Computed values

CuBeTiPN4 in I-4, (101) surface by r²SCAN => surface energy 1.89 J/m2
sulfur dioxide in Imm2, #44 by HSE06+D3 => calculated band gap 4.41 eV
Tl4La3PuS8 in R-3m by r2SCAN+rVV10 => energy above hull 10 meV/atom, cohesive energy 4.83 eV/atom, density 6.35 g/cm³, formation energy with spin-orbit coupling -1.636 eV/atom
ZnInVF6 in C2 by HSE => sizes of the largest moments within atomic spheres (V) 1.54 μB
HoAgZrS$_4$ in Imma, #74 by r²SCAN => electron density of states mass 0.42 m_e, effective density of conduction states at 300 K 6.9e+18 per cm³, distance to the next conduction band 0.24 eV, hole mass 0.57 m_e, hole density of states mass 0.74 m_e, effective density of valence states at 300 K 1.6e+19 per cm³
MnFe$_2$Ni in I4/mmm, #139 by r2SCAN+SOC => orbital moments (spins along c, Ni) 0.023 μB, orbital moments (spins along a, Ni) 0.032 μB
ScTiAu4Ga2 in P4/mmm by r²SCAN => resistivity times mean free path along worst axis 16.2 ×10⁻¹⁶ Ω m²
MoNb4CN4 in P3m1 by r²SCAN => volume 10.8 Å³/atom
CrIrAl$_5$ in P4/mmm, #123 by r²SCAN => magnetisation 0.35 T, spin polarisation at Fermi level 18 %
Cs$_2$RuI$_2$F$_4$ in C2/m, #12 by r2SCAN+rVV10 shifted to the HSE06 gap => calculated onset above band gap 0.17 eV, onset of direct absorption at 10 per μm 2.70 eV, direct absorption at 589 nm 0.015 per μm, efficiency of an ideal solar cell 0.5 μm thick by direct absorption 15.0 %
Sc4Ir2Si, (0001) film, about 15 Å thick (on the ordered crystal's own axes) by DFT-LDA => density of states within about 0.2 eV of the Fermi level 0.555 states/eV per atom
C$_{14}$H$_{16}$CoN$_6$O$_4$S$_2$ in P$\bar{1}$, #2 by r2SCAN+rVV10 => electron density of states mass 13 m_e, effective density of conduction states at 300 K 1.2e+21 per cm³, distance to the next conduction band of its spin 0.49 eV, distance to the conduction bottom of the other spin 0.51 eV, hole density of states mass 12 m_e, effective density of valence states at 300 K 1e+21 per cm³
Nb$_7$Ru in I4/mmm, #139 by r²SCAN => elastic constant (C11) 272 GPa, elastic constant (C12) 179 GPa, elastic constant (C13) 136 GPa, elastic constant (C33) 300 GPa, elastic constant (C44) 48.3 GPa, elastic constant (C66) 97.3 GPa
CaTi$_2$O$_4$(001)/LaMg$_3$(110) junction by r2SCAN+rVV10 => work of separation 1.68 J/m², shortest distance across 2.01 Å, contact potential -0.76 eV
alluaudite Na$_2$MnFe$_2$(PO$_4$)$_3$ by r2SCAN+U => hole mass (along b) 4.8 m_e, hole mass (along c) 17 m_e
neptunium trioxide in I4/mcm, #140 by r²SCAN => nearest neighbours (Np–O) 1.87 Å
CuPtIrS4 in Imma by r2SCAN+SOC => valence spin splitting 0.00 meV, valence spin splitting coefficient α 0.00 eV Å, conduction spin splitting 0.00 meV, conduction spin splitting coefficient α 0.00 eV Å
CuAu-ordered copper aluminum diselenide, +0.8% uniaxial deformation along [110] by rVV10 (remark: without LO-TO splitting) => highest zone-center phonon frequency 352 cm-1
ordered In$_{0.25}$Ga$_{0.25}$Al$_{0.5}$N in R$\bar{3}$m, #166, -3% uniaxial deformation along [0001] by PET-OMAD-S+D3(BJ) (machine-learned potential) => mean lattice thermal conductivity at 300 K 15.23 W/(m K), lattice thermal conductivity across the c axis at 300 K 16.43 W/(m K), lattice thermal conductivity along the c axis at 300 K 12.84 W/(m K), mean lattice thermal conductivity at 300 K with a single isotope of each element 15.31 W/(m K)
C$_{16}$H$_8$O$_{10}$V$_2$ in I4$_1$22, #98 by r2SCAN+rVV10 => field gradient Vzz (V) -6.97 ×10²¹ V/m², field gradient's asymmetry (V) 0.98, quadrupole coupling size (V) 8.77 MHz, highest NQR line (V) 1.69 MHz
Ba3MgAu3 in C2/m by Meep, on r2SCAN => wire-grid extinction ratio at 193 nm 5.5 dB, wire-grid transmittance at 193 nm 19 %
Ag$_3$InTiS$_4$ in P$\bar{4}$3m, #215 by r2SCAN+rVV10 => gap slope with pressure 13.4 meV/GPa, calculated gap slope with log volume -0.54 eV, hydrostatic bulk modulus 40.2 GPa
SrCaPdSi3 in Fmmm by r²SCAN => interband ε2 (3 eV) 10, interband ε2 (5 eV) 5.6
rutile magnesium fluoride in P4$_2$/mnm, #136 by r²SCAN => nearest neighbours (Mg–F) 1.98 Å
Ba$_2$GaBiP in P2$_1$/m, #11 by r2SCAN+rVV10 => interband ε2 (0.5 eV) 4.4, interband ε2 (0.75 eV) 3.5, interband ε2 (1 eV) 6.8, interband ε2 (1.25 eV) 8.1, interband ε2 (1.5 eV) 7.2, interband ε2 (2 eV) 6.1
NaCo(SO4)F·2H2O in P21/m by r2SCAN+U => bulk over shear modulus 2.19, longitudinal sound speed 5.17 km/s, transverse sound speed 2.76 km/s, mean sound speed 3.08 km/s, Debye temperature 430 K, minimum lattice thermal conductivity 1.3 W/(m K)
AcInBi2 in P4/mmm by HSE => calculated band gap 0.00 eV
calcium fluoride in Fm$\bar{3}$m, #225 by r²SCAN => bulk modulus 90 GPa; vs observed: bulk modulus 82.7 GPa (cubic, single crystal)
Pb$_6$STe$_5$ in P$\bar{3}$m1, #164, (10$\bar{1}$0) facet, 11.7 Å thick film by HISS+SOC => surface ionization energy 4.98 eV
Fm-3m Na2S(111) on F-43m InSb(111)A, fit 2 by r2SCAN+rVV10 => work of separation 0.709 J/m², shortest distance across 2.73 Å, interface dipole -1.82 eV
γ-K$_5$YbMo$_4$O$_{16}$ by r²SCAN => net magnetic moment 0.04 μB/atom
SrCrF$_6$ in C2/m, #12, (1 0 0) facet, outermost layer F, subsurface 2 F by r2SCAN+U => filled surface states above valence top 0.38 eV, empty surface states below conduction bottom 0.24 eV, tensile surface stress averaged over directions 0.9 N/m